First-principles data

strontium iron rhodium oxide (Sr3FeRhO6) (space group #167), T/K = 600 by r2SCAN+U -> a-axis lattice thermal conductivity 2.4 W/mK, lattice contribution to the b-axis thermal conductivity 2.4 W/mK, c-axis lattice thermal conductivity 4.1 W/mK
intermetallic HfTi2Zn3 (space group #123) by r2SCAN meta-GGA (remark: metallic, and in good metals electrons carry most of the heat) -> Pugh's ratio B/G 2.12, longitudinal sound velocity 4.89 km/s, speed of sound (transverse waves) 2.63 km/s, average speed of sound 2.94 km/s, Debye temperature (Θ_D) 347 K, minimum lattice thermal conductivity κ_min 0.89 W/mK
CdTl4P4Se (space group #160) by HSE06 hybrid DFT -> theoretical band gap 0.00 eV
sodium copper americium fluoride (NaCu2AmF8) (space group #97) by r2SCAN meta-GGA -> m(Cu) -0.74 μ_B, m(Am) 5.41 μ_B, m(F) -0.06 μ_B
Ti3Mn3Ir2RhSn3 (space group Imm2) by PET-OMat-S (machine-learned potential) -> E_form -0.43 eV atom⁻¹
intermetallic HfPd14Al (space group #123), neutral Pd vacancy (site 2 of 5), periodic cell with 32 atoms by r2SCAN+SOC -> density of states within about 0.4 eV of the Fermi energy 0.924 states/eV per atom
walstromite (BaCa2Si3O9) by r2SCAN meta-GGA -> √⟨u²⟩ per Cartesian component for Ba at 298 K 0.092 Å, √⟨u²⟩ per Cartesian component for Ca at 298 K 0.089 Å, √⟨u²⟩ per Cartesian component for Si at 298 K 0.073 Å, √⟨u²⟩ per Cartesian component for O at 298 K 0.092 Å
gallium selenide (space group #12), Ga vacancy, 4i site at (0.25, 0, 0.7) by HSE06 hybrid DFT (remark: further charges may be stable) -> (+1/-1) level relative to the valence band maximum 0.50 eV, (+1/-1) level's depth below the conduction band minimum 1.66 eV, (-1/-3) level relative to the valence band maximum 2.04 eV, (-1/-3) level's depth below the conduction band minimum 0.12 eV
Th(C2O4)2·2H2O (space group #15), (100) surface plane, top layer H, then H, a half-occupied layer of O and O, from the bulk band edges by HSE06 hybrid DFT -> surface electron affinity 2.45 eV
ZrPdGa (space group P63/mmc) by r2SCAN meta-GGA -> occupation n_4p per Ga atom 2.4, gallium 4p band centre (filled states only, Fermi level at zero) -2.80 eV
matlockite (lead chlorofluoride) (space group #129), hole transport by HSE06 with spin–orbit coupling -> peak relaxation-time-normalized power factor at 300 K 31 ×10¹⁰ W/(m K² s), peak relaxation-time-normalized power factor at 600 K 56 ×10¹⁰ W/(m K² s), peak relaxation-time-normalized power factor at 900 K 73 ×10¹⁰ W/(m K² s)
alpha-silicon nitride (space group #159), O interstitial defect by r2SCAN with HSE06 band edges -> 0–0 transition energy for electron capture starting from charge state 0 3.28 eV, reorganisation energy λ for electron capture by a centre of charge 0 3.64 eV
lanthanum yttrium selenide (LaYSe3) (space group #62), (100) surface plane, top layer Se, then Se and La, from the bulk band edges by r2SCAN+rVV10 -> surface electron affinity 5.21 eV
Ag3Sn2Ge3P6 (space group #217) by r2SCAN meta-GGA -> electron density-of-states effective mass 0.76 m₀, effective density of states at the conduction band edge at 300 K 1.7e+19 cm⁻³, energy separation between the two lowest conduction bands 0.20 eV, hole effective mass m_h* 0.68 m₀, density of states effective mass of holes 4.2 m₀, effective valence band density of states (300 K) 2.2e+20 cm⁻³
strontium orthosilicate (space group #11) by r2SCAN meta-GGA (remark: has imaginary modes) -> most negative phonon frequency -69 cm^-1, high-frequency edge of the phonon DOS 1048 cm^-1, highest longitudinal-optic mode frequency at the Brillouin zone centre 1048 cm^-1
AgCuIn2Se2Te2 (space group #5), neutral interstitial Se, vs. pure elements, 32 atoms/cell by vdW-DF-C09 (remark: doubtful: it includes the strain energy of another functional's geometry) -> energy of formation 1.06 eV
ordered MgPbS0.5Se1.5 (space group #156) by r2SCAN meta-GGA -> CBM effective mass 0.67 m₀
gallium aluminum nitride (GaAl2N3) (space group #71), uniaxial strain ∥ [010]: -1.6% by PET-MAD-S 1.6 (machine-learned potential) -> average κ_L at 300 K 21.13 W/mK, mean phonon thermal conductivity κ_ph at 300 K, excluding phonon-isotope scattering 21.30 W/mK
ordered ZnGe0.5Si0.5P2 (space group #82), Sb at the Ge position, at the chemical potential limit most favorable to the defect by r2SCAN with HSE06 band edges -> E_f(q = +1, E_F = E_VBM) 0.24 eV, E_f(q = 0, E_F = E_VBM) 1.76 eV, E_f(q = -1, E_F = E_VBM) 3.57 eV
NaGe2N3 (space group #36) by r2SCAN meta-GGA -> bulk modulus B 152 GPa
InCr2BS6 (space group #14) by r2SCAN+rVV10 -> total magnetic moment per atom 0.00 μB/atom
Zr3SnO8 (space group P-43m) by G0W0 from r2SCAN -> quasi-particle gap from single-shot GW 6.07 eV
BaSrSiO4 (space group #19) by r2SCAN meta-GGA -> ρ_calc 5.08 g/cm^3, E_hull (compound itself excluded from the hull) -15 meV per atom, cohesive energy per atom 6.13 eV atom⁻¹
copper cobalt oxide (CuCoO2) (space group #194) by r2SCAN+U -> bulk modulus B 201 GPa